Computed values

| compound | space group | theory | result |
|---|---|---|---|
| PuSbOSe2 | P4/nmm | r2SCAN+rVV10 | magnitude of the Pu spin magnetic moment with spin-orbit coupling 4.06 μB; net spin magnetic moment including spin–orbit interaction 4.62 μB per formula unit |
| OsPbO3 | Fd-3m | r2SCAN | magnitude of the Os spin magnetic moment with spin-orbit coupling 0.74 μB |
| Rh2UB2C | I4/mmm | r2SCAN | magnitude of the U spin magnetic moment with spin-orbit coupling 1.81 μB |
| U3Rb2S6 | C2/m | r2SCAN+rVV10 | magnitude of the U spin magnetic moment with spin-orbit coupling 2.22 μB; net spin magnetic moment including spin–orbit interaction 7.65 μB per formula unit |
| PtPdCe2P2 | P-6m2 | r2SCAN | magnitude of the Ce spin magnetic moment with spin-orbit coupling 0.95 μB; net spin magnetic moment including spin–orbit interaction 2.03 μB per formula unit |
| UK2I8 | C2/m | r2SCAN+rVV10 | magnitude of the U spin magnetic moment with spin-orbit coupling 1.92 μB |
| Pu3CoRb2O12 | P-1 | r2SCAN+U | magnitude of the Co spin magnetic moment with spin-orbit coupling 2.84 μB; net spin magnetic moment including spin–orbit interaction 8.76 μB per formula unit |
| UTl2Br2Cl4 | C2/m | r2SCAN+U | magnitude of the U spin magnetic moment with spin-orbit coupling 1.76 μB; net spin magnetic moment including spin–orbit interaction 1.90 μB per formula unit |
| Zn4IrMn | Cmcm | r2SCAN | magnitude of the Mn spin magnetic moment with spin-orbit coupling 3.88 μB |
| CeCmPo6 | Amm2 | r2SCAN+rVV10 | magnitude of the Ce spin magnetic moment with spin-orbit coupling 1.00 μB; magnitude of the Cm spin magnetic moment with spin-orbit coupling 6.77 μB |
| VTiPb2O6 | I4mm | r2SCAN+U | magnitude of the V spin magnetic moment with spin-orbit coupling 0.71 μB |
| In6Ti5Hf | Immm | r2SCAN | magnitude of the Ti spin magnetic moment with spin-orbit coupling 0.95 μB |
| Sn7Co2Ca3 | Cmmm | r2SCAN | magnitude of the Co spin magnetic moment with spin-orbit coupling 0.68 μB |
| Mn2Ra3S6 | I4/mmm | r2SCAN+rVV10 | magnitude of the Mn spin magnetic moment with spin-orbit coupling 3.71 μB |
| PuLiCsCl5 | C2/c | r2SCAN+U | magnitude of the Pu spin magnetic moment with spin-orbit coupling 4.57 μB; net spin magnetic moment including spin–orbit interaction 4.86 μB per formula unit |
| GaZnIrMn | F-43m | r2SCAN | magnitude of the Mn spin magnetic moment with spin-orbit coupling 3.76 μB; net spin magnetic moment including spin–orbit interaction 3.75 μB per formula unit |
| GaCoPt2 | P4/mmm | r2SCAN | magnitude of the Co spin magnetic moment with spin-orbit coupling 2.08 μB |
| Fe5CrTa6 | Cmmm | r2SCAN | magnitude of the Ta spin magnetic moment with spin-orbit coupling 0.25 μB; magnitude of the Fe spin magnetic moment with spin-orbit coupling 1.45 μB; net spin magnetic moment including spin–orbit interaction 4.09 μB per formula unit |
| NpCr2Ba3O9 | P-3m1 | r2SCAN+U | magnitude of the Cr spin magnetic moment with spin-orbit coupling 2.39 μB; magnitude of the Np spin magnetic moment with spin-orbit coupling 0.91 μB |
| NiTl2O4 | Ima2 | r2SCAN+U | magnitude of the Ni spin magnetic moment with spin-orbit coupling 1.70 μB |
| Ir4Ni5W | P-1 | r2SCAN | magnitude of the Ir spin magnetic moment with spin-orbit coupling 0.16 μB; net spin magnetic moment including spin–orbit interaction 2.18 μB per formula unit |